{"formula": "CuPbTlO₂", "sg": "P1̄", "xc": "r²SCAN+rVV10", "unit cell volume [Å³]": 193.1, "number of atoms in the cell": 10, "volume per atom [Å³]": 19.31}